When AgBi2F12 [P-1] is calculated with r2SCAN+D4, the layer exfoliation energy is 16.1 meV/Å².